{"compound": "Sr2FeUO6", "space_group": "P21/c", "method": "r²SCAN+U", "rms displacement u_rms of U along [100] at T = 298 K [Å]": 0.063, "root-mean-square displacement of uranium atoms along b at 298 K [Å]": 0.063, "u_rms of U along c at 298 K [Å]": 0.061, "rms displacement u_rms of O along [100] at T = 298 K [Å]": 0.096, "root-mean-square displacement of oxygen atoms along b at 298 K [Å]": 0.099, "u_rms of O along c at 298 K [Å]": 0.097}
{"compound": "Nb2Ca4O9", "space_group": "P2_1/c, #14", "method": "r2SCAN", "rms displacement u_rms of Ca along [100] at T = 298 K [Å]": 0.087, "root-mean-square displacement of calcium atoms along b at 298 K [Å]": 0.084, "u_rms of Ca along c at 298 K [Å]": 0.091, "rms displacement u_rms of Nb along [100] at T = 298 K [Å]": 0.063, "root-mean-square displacement of niobium atoms along b at 298 K [Å]": 0.062, "u_rms of Nb along c at 298 K [Å]": 0.061}
{"compound": "Ti4SrO8", "space_group": "P-1, #2", "method": "r²SCAN+U", "rms displacement u_rms of Sr along [100] at T = 298 K [Å]": 0.115, "root-mean-square displacement of strontium atoms along b at 298 K [Å]": 0.109, "u_rms of Sr along c at 298 K [Å]": 0.088, "rms displacement u_rms of Ti along [100] at T = 298 K [Å]": 0.062, "root-mean-square displacement of titanium atoms along b at 298 K [Å]": 0.064, "u_rms of Ti along c at 298 K [Å]": 0.091}
{"compound": "HgCu2GeTeS3", "space_group": "Cm, #8", "method": "r2SCAN", "rms displacement u_rms of Ge along [100] at T = 298 K [Å]": 0.092, "root-mean-square displacement of germanium atoms along b at 298 K [Å]": 0.097, "u_rms of Ge along c at 298 K [Å]": 0.094, "rms displacement u_rms of Te along [100] at T = 298 K [Å]": 0.099, "root-mean-square displacement of tellurium atoms along b at 298 K [Å]": 0.110, "u_rms of Te along c at 298 K [Å]": 0.110}
{"compound": "SnSi2S6", "space_group": "C2/c, #15", "method": "r2SCAN", "rms displacement u_rms of S along [100] at T = 298 K [Å]": 0.121, "root-mean-square displacement of sulfur atoms along b at 298 K [Å]": 0.127, "u_rms of S along c at 298 K [Å]": 0.120}
{"compound": "AlInMgSe4", "space_group": "I-4, #82", "method": "r²SCAN+rVV10", "u_rms of Mg along c at 298 K [Å]": 0.135, "square root of the mean-square displacement (MSD) of Mg along an axis normal to c at 298 K [Å]": 0.120, "u_rms of In along c at 298 K [Å]": 0.120, "square root of the mean-square displacement (MSD) of In along an axis normal to c at 298 K [Å]": 0.113, "u_rms of Al along c at 298 K [Å]": 0.105, "square root of the mean-square displacement (MSD) of Al along an axis normal to c at 298 K [Å]": 0.119}
{"compound": "ErAsTe", "space_group": "Pnma, #62", "method": "r2SCAN", "rms displacement u_rms of Te along [100] at T = 298 K [Å]": 0.081, "root-mean-square displacement of tellurium atoms along b at 298 K [Å]": 0.075, "u_rms of Te along c at 298 K [Å]": 0.081}
{"compound": "Ni2ScTaO6", "space_group": "R3", "method": "r²SCAN+U", "u_rms of O along c at 298 K [Å]": 0.075, "square root of the mean-square displacement (MSD) of O along an axis normal to c at 298 K [Å]": 0.071}
{"compound": "SrLa3V4O16", "space_group": "P-4m2", "method": "r2SCAN", "u_rms of O along c at 298 K [Å]": 0.096, "square root of the mean-square displacement (MSD) of O along an axis normal to c at 298 K [Å]": 0.120}
{"compound": "ordered BaI1.5Br0.5", "space_group": "C2/m, #12", "method": "r²SCAN+rVV10", "rms displacement u_rms of Ba along [100] at T = 298 K [Å]": 0.160, "root-mean-square displacement of barium atoms along b at 298 K [Å]": 0.146, "u_rms of Ba along c at 298 K [Å]": 0.178, "rms displacement u_rms of I along [100] at T = 298 K [Å]": 0.169, "root-mean-square displacement of iodine atoms along b at 298 K [Å]": 0.167, "u_rms of I along c at 298 K [Å]": 0.171}
{"compound": "kesterite SnZnCu2Se4", "space_group": "I-4, #82", "method": "r2SCAN", "u_rms of Cu along c at 298 K [Å]": 0.130, "square root of the mean-square displacement (MSD) of Cu along an axis normal to c at 298 K [Å]": 0.132, "u_rms of Zn along c at 298 K [Å]": 0.116, "square root of the mean-square displacement (MSD) of Zn along an axis normal to c at 298 K [Å]": 0.117, "u_rms of Sn along c at 298 K [Å]": 0.097, "square root of the mean-square displacement (MSD) of Sn along an axis normal to c at 298 K [Å]": 0.099}
{"compound": "Ba2MgP2", "space_group": "Ibam", "method": "r²SCAN+rVV10", "rms displacement u_rms of Ba along [100] at T = 298 K [Å]": 0.127, "root-mean-square displacement of barium atoms along b at 298 K [Å]": 0.111, "u_rms of Ba along c at 298 K [Å]": 0.116, "rms displacement u_rms of Mg along [100] at T = 298 K [Å]": 0.105, "root-mean-square displacement of magnesium atoms along b at 298 K [Å]": 0.117, "u_rms of Mg along c at 298 K [Å]": 0.100}
{"compound": "SnHgCu2TeSe3", "space_group": "Cm, #8", "method": "r²SCAN+rVV10", "rms displacement u_rms of Se along [100] at T = 298 K [Å]": 0.116, "root-mean-square displacement of selenium atoms along b at 298 K [Å]": 0.120, "u_rms of Se along c at 298 K [Å]": 0.115}
{"compound": "CrCoLa2O6", "space_group": "R-3, #148", "method": "r²SCAN+U", "u_rms of La along c at 298 K [Å]": 0.069, "square root of the mean-square displacement (MSD) of La along an axis normal to c at 298 K [Å]": 0.067, "u_rms of Co along c at 298 K [Å]": 0.050, "square root of the mean-square displacement (MSD) of Co along an axis normal to c at 298 K [Å]": 0.051, "u_rms of Cr along c at 298 K [Å]": 0.053, "square root of the mean-square displacement (MSD) of Cr along an axis normal to c at 298 K [Å]": 0.053}
{"compound": "MgCaSrAsP", "space_group": "Cmc2_1, #36", "method": "r²SCAN+rVV10", "rms displacement u_rms of Sr along [100] at T = 298 K [Å]": 0.099, "root-mean-square displacement of strontium atoms along b at 298 K [Å]": 0.093, "u_rms of Sr along c at 298 K [Å]": 0.128, "rms displacement u_rms of Ca along [100] at T = 298 K [Å]": 0.095, "root-mean-square displacement of calcium atoms along b at 298 K [Å]": 0.106, "u_rms of Ca along c at 298 K [Å]": 0.086}
{"compound": "AuAgSe4", "space_group": "P2/c, #13", "method": "r2SCAN", "rms displacement u_rms of Se along [100] at T = 298 K [Å]": 0.108, "root-mean-square displacement of selenium atoms along b at 298 K [Å]": 0.126, "u_rms of Se along c at 298 K [Å]": 0.106}